[revPBE] beta1-Ni3Si: a-axis lattice constant = 3.526 Å; vs observed: a = 3.504 Å (Cu3Au type)
[r2SCAN+rVV10] HoSbBr6 (C2): effective mass of holes at 14° to the bc-plane normal = 1.2 m₀, valence-band hole effective mass at an angle of 14° to c = 2.5 m₀, m_h* (∥ b) = 3.3 m₀
[r²SCAN] Ni2Si (Fm-3m, no. 225), (111) face, 15.2 Å film: avg. NN distance r_NN = 2.259 Å, film thickness (nucleus to nucleus) = 13.22 Å, minimum atomic pair distance r_min = 2.213 Å
[r²SCAN] LiSrBO3 (P21/c): modulus of rigidity (G) = 33.7 GPa, Young's modulus = 87.2 GPa, Poisson's ratio = 0.29, mass density = 3.63 g/cc, incompressibility K = 56.9 GPa, A_U = 3.1
[GGA-PBEsol] cubic perovskite SrCoO3 (Pm-3m, no. 221): spin-resolved plasma frequency (majority channel) = 3.5 eV, N(E_F) for majority spin = 0.082 per eV per atom, EPC constant λ (majority spin) = 0.37, majority-spin transport electron-phonon coupling constant = 0.52, minority-spin plasma energy = 3.3 eV, minority-spin DOS at E_F = 0.53 per eV per atom
[r²SCAN] CsBrF4 (C2/c, no. 15): electron density-of-states effective mass = 9.3 m₀, effective density of states for electrons at T = 300 K = 7.2e+20 per cm³, E_CB2 − E_CB1 = 0.00 eV, m_h* = 10 m₀, m_h* (DOS) = 18 m₀, valence band effective density of states N_v at 300 K = 1.9e+21 per cm³
[r²SCAN] V12CrSn3 (Pmmm, no. 47): mean Bader atomic volume of vanadium = 12.8 Å3, mean Bader atomic volume of chromium = 15.5 Å3, mean Bader atomic volume of tin = 22.1 Å3
[r2SCAN+rVV10] LuAlO3 (Imma, no. 74), neutral Li_i, 40-atom cell: total spin moment per cell = 1 μB, largest local magnetic moment (spin contribution) = 0.119 μB
[r2SCAN with HSE06 band edges] ordered Hf0.75Ti0.25O2 (I-42m, no. 121), Hf_i (remark: further charges may be stable): number of unpaired electrons (q = +4) = 0.00, number of unpaired electrons (q = +3) = 1, number of unpaired electrons (q = +2) = 0.00
[r2SCAN+DMFT at 600 K with a fixed double counting] K2MoCrAs2 (P-6, no. 174), double counting: fixed, bands: r2scan, kelvin: 600: magnetic-ion character at the poorer band edge in DMFT, set to 0 if gapless or if a wide band determines the gap = 0.00 %
[r2SCAN+D3(BJ)] F (R-3m, no. 166), at 3 GPa: frequency of the lowest Γ-point optical mode (negative values denote imaginary frequencies) = -30.26 cm-1
[PET-MAD-S 1.6 (machine-learned potential)] ordered HgS0.625Te0.375 (P3m1, no. 156): frequency of the lowest Γ-point optical mode (negative values denote imaginary frequencies) = 12.25 cm-1
[r2SCAN+rVV10 with HSE06 band edges] YPO4(110) covered by TbHg(110) (remark: this method failed a lab check: a barrier's change between two metals on one substrate; 4f levels left out): electron barrier height = 2.37 eV, hole barrier height = 5.50 eV
[r2SCAN+U] Cs2LiTi3F12 (R-3m, no. 166): E above hull = 0.0 meV per atom, mass density = 3.72 g/cc
[r2SCAN+U] MnF3 (C2/c): E above hull = 0.0 meV per atom, mass density = 3.67 g/cc; vs observed: density = 3.701 g/cm³ (monoclinic, VF3 type, powder, 291 K, X-ray diffraction)
[HSE03] FeCoPd6 (P4/mmm, no. 123), -2.25% biaxial strain in the (001) plane: calculated energy gap = 0.0 eV